Calculations on the monoclinic As2Te3 (001)/trigonal Li2CeP2 (0001) interface with r²SCAN+rVV10 with HSE06 band edges yield a band offset VBM(film) − VBM(substrate) of 0.17 eV and a band offset CBM(film) − CBM(substrate) of -0.60 eV.
Calculations on the cubic InP (111)B/zinc-blende AlSb (111)A interface, coincidence cell 4 with DFT-HSE06 (remark: not checked against measurements) yield a band offset VBM(film) − VBM(substrate) of -0.70 eV and a band offset CBM(film) − CBM(substrate) of -0.87 eV.
Calculations on the cubic CuBr (100)/tetragonal AlInP2 (001) [zincblende (100)] interface, coincidence cell 4 with r²SCAN+rVV10 with dielectric-dependent hybrid r²SCAN band edges (remark: this method missed its lab check) yield a band offset VBM(film) − VBM(substrate) of 0.00 eV and a band offset CBM(film) − CBM(substrate) of 0.30 eV.
Calculations on the trigonal Ho2O2Se (01-11)/rhombohedral RbLuS2 (10-11) interface with r²SCAN+rVV10 with HSE06 band edges (remark: 4f levels left out) yield a band offset VBM(film) − VBM(substrate) of 0.69 eV and a band offset CBM(film) − CBM(substrate) of 0.42 eV.
With r²SCAN+rVV10 with HSE06 band edges, we obtain for the rhombohedral CdCl2 (0001)/rhombohedral KLuS2 (0001) interface a band offset VBM(film) − VBM(substrate) of -4.35 eV and a band offset CBM(film) − CBM(substrate) of -2.77 eV.
With r²SCAN+rVV10 with HSE06 band edges, we obtain for the monoclinic Al2O3 (100)/cubic AlP (110) interface a band offset VBM(film) − VBM(substrate) of -2.69 eV and a band offset CBM(film) − CBM(substrate) of 1.69 eV.
With r²SCAN+rVV10 with HSE06 band edges, we obtain for the trigonal Sm2O2Se (01-11)/orthorhombic AlInN2 (100) [wurtzite (11-20)] interface (remark: 4f levels left out) a band offset VBM(film) − VBM(substrate) of 0.361 eV and a band offset CBM(film) − CBM(substrate) of 0.818 eV.
Calculations on the rhombohedral NdAlO3 (0001)/hexagonal MoS2 (0001) interface with r²SCAN+rVV10 with HSE06 band edges (remark: 4f levels left out) yield a band offset VBM(film) − VBM(substrate) of -1.81 eV and a band offset CBM(film) − CBM(substrate) of 2.42 eV.
With r²SCAN+rVV10 with HSE06 band edges, we obtain for P42/nmc ZrO2(001) on Immm Rb2PtS2(001) a band offset VBM(film) − VBM(substrate) of -4.95 eV and a band offset CBM(film) − CBM(substrate) of -1.67 eV.
With r²SCAN+rVV10 with HSE06 band edges, we obtain for the tetragonal AgGaSe2 (101)/tetragonal CdGeAs2 (101) interface, coincidence cell 2 (remark: this method missed its lab check) a band offset VBM(film) − VBM(substrate) of -1.04 eV and a band offset CBM(film) − CBM(substrate) of -0.10 eV.
With DFT-HSE06, we obtain for the cubic CdS (111)A/cubic GaAs (111)B interface, coincidence cell 3 (remark: not checked against measurements) a band offset VBM(film) − VBM(substrate) of -1.84 eV and a band offset CBM(film) − CBM(substrate) of -1.07 eV.
Calculations on I-42d AgGaSe2(110) on I-42d AgInS2(110), fit 2 with DFT-HSE06 (remark: not checked against measurements) yield a band offset VBM(film) − VBM(substrate) of 0.33 eV and a band offset CBM(film) − CBM(substrate) of 0.27 eV.
With r²SCAN+rVV10 with HSE06 band edges, we obtain for the rhombohedral MoS2 (0001)/orthorhombic Zn2SnO4 (101) [spinel (111)] interface a band offset VBM(film) − VBM(substrate) of 0.245 eV and a band offset CBM(film) − CBM(substrate) of -1.16 eV.
Calculations on I41/a NbO2(100) on P63/mmc MoTe2(0001) with r²SCAN+rVV10 with HSE06 band edges yield a band offset VBM(film) − VBM(substrate) of -0.171 eV and a band offset CBM(film) − CBM(substrate) of 0.138 eV.
Calculations on the tetragonal CuGaSe2 (110)/cubic GaAs (110) interface with DFT-HSE06 yield a band offset VBM(film) − VBM(substrate) of -0.25 eV.
Calculations on P63mc MgTe(10-10) on Fm-3m Na2Te(111) with r²SCAN+rVV10 with HSE06 band edges yield a band offset VBM(film) − VBM(substrate) of 0.00110 eV and a band offset CBM(film) − CBM(substrate) of 0.394 eV.
With r²SCAN+rVV10 with dielectric-dependent hybrid r²SCAN band edges, we obtain for I-42d ZnGeAs2(110) on Fd-3m Si(110) (remark: not checked against measurements) a band offset VBM(film) − VBM(substrate) of 0.15 eV and a band offset CBM(film) − CBM(substrate) of 0.01 eV.
With r²SCAN+rVV10 with HSE06 band edges, we obtain for the cuprite Cu2O (111)/hexagonal MoSe2 (0001) interface a band offset VBM(film) − VBM(substrate) of 0.10 eV and a band offset CBM(film) − CBM(substrate) of 0.65 eV.
Calculations on the cubic AlAs (110)/SnSe (100) (Pnma) interface with r²SCAN+rVV10 with HSE06 band edges yield a band offset VBM(film) − VBM(substrate) of -0.457 eV and a band offset CBM(film) − CBM(substrate) of 0.540 eV.
With r²SCAN+rVV10 with HSE06 band edges, we obtain for Fddd RuAl2(001) on I-42m Cu2WS4(001) a band offset VBM(film) − VBM(substrate) of 1.60 eV and a band offset CBM(film) − CBM(substrate) of -0.107 eV.
Calculations on the tetragonal Si3Ge (110) [diamond structure (100)]/cubic Ge (110) interface, coincidence cell 3 with r²SCAN+rVV10 with HSE06 band edges yield a band offset VBM(film) − VBM(substrate) of -0.362 eV and a band offset CBM(film) − CBM(substrate) of -0.208 eV.
With r²SCAN+rVV10 with HSE06 band edges, we obtain for the half-Heusler YNiSb (110)/cubic GaAs (110) interface a band offset VBM(film) − VBM(substrate) of 0.27 eV and a band offset CBM(film) − CBM(substrate) of -0.63 eV.
With r²SCAN+rVV10 with HSE06 band edges, we obtain for the pyrite-type PtAs2 (100)/cubic SrTiO3 (100) interface a band offset VBM(film) − VBM(substrate) of 2.65 eV.
Calculations on P42/mnm SnO2(100) on P21/m HfSe3(001) with r²SCAN+rVV10 with HSE06 band edges yield a band offset VBM(film) − VBM(substrate) of -2.98 eV and a band offset CBM(film) − CBM(substrate) of -0.95 eV.